1. beta-AlGaO₃ (C2/m, no. 12): DFT-LDA unit cell volume (20 atoms) 199.7 Å³
2. Mg₄Cu₃Ga (P4/mmm, no. 123): GGA-PBEsol unit cell volume 126.7 Å³, number of atoms in the cell 8
3. CdMgSeTe (R3m, no. 160): r²SCAN+rVV10 unit cell volume (hexagonal axes) 364.3 Å³, number of formula units Z 3
4. indium (P6₃/mmc, no. 194): WC unit cell volume (4 atoms) 103.3 Å³
5. BaTi₂P₂ (I4/mmm, no. 139): GGA-PBEsol unit cell volume 211.7 Å³, number of formula units Z 2
6. Sc (Fm-3m): GGA-PBE unit cell volume (4 atoms) 98.82 Å³, volume per atom 24.71 Å³
7. RbTbSe₂ (R3̄m, no. 166): vdW-DF3-opt2 unit cell volume (hexagonal axes) 361.4 Å³, number of atoms in the cell 12, volume per atom 30.12 Å³
8. BaW₂O₆ (C2/m, no. 12): HSE06 hybrid DFT unit cell volume (Z = 2) 271.4 Å³
9. V4Pd (Fmmm): HSE03 unit cell volume 269.3 Å³, number of atoms in the cell 20, volume per atom 13.47 Å³
10. Y₂Ga₃N₅ (Imm2, no. 44): GGA-PBEsol unit cell volume 252.3 Å³, number of formula units Z 2
11. Rh₄AlGe₃ (R3, no. 146): r2SCAN meta-GGA unit cell volume (hexagonal axes, 24 atoms) 338.6 Å³
12. Cu5O4F (P1): r2SCAN meta-GGA unit cell volume 219.8 Å³, number of atoms in the cell 20
13. Ca₂Ir₂In (Immm, no. 71): GGA-PBEsol unit cell volume (Z = 2) 214.9 Å³
14. Al₅PAs₂Sb₂ (Cm, no. 8): DFT-LDA unit cell volume 481.2 Å³, number of formula units Z 2
15. CaLaCoFeO₆ (Pc, no. 7): r²SCAN+U unit cell volume (20 atoms) 222.4 Å³
16. AgGaNb₂S₅ (P31m, no. 157): r²SCAN+rVV10 unit cell volume 1063 Å³, number of formula units Z 6
17. CsSnBrCl₂ perovskite (P4/mmm, no. 123): GGA-PBEsol unit cell volume (5 atoms) 176.1 Å³
18. Sb₂Se₂Te (R3m, no. 160): r²SCAN+D3(BJ) unit cell volume (hexagonal axes, 15 atoms) 431.9 Å³, volume per atom 28.79 Å³
19. La12Co5Pd (C2/m): r²SCAN+rVV10 unit cell volume 1093 Å³, number of formula units Z 2
20. Ti₂NbGa (F4̄3m, no. 216): GGA-PBE unit cell volume (Z = 4) 269.0 Å³
21. Bi2O3 (R-3c): PET-OMat-S (machine-learned potential) unit cell volume (hexagonal axes, 30 atoms) 503.9 Å³, volume per atom 16.80 Å³
22. AgSrAs (P4/nmm): HSE06 hybrid DFT unit cell volume 147.9 Å³, number of formula units Z 2
23. Y₂ZrCu₃ (P3̄m1, no. 164): r2SCAN meta-GGA unit cell volume (6 atoms) 117.1 Å³
24. Sc2HfZrTi4Sb4 (Amm2): GGA-PBEsol unit cell volume 479.4 Å³, number of atoms in the cell 24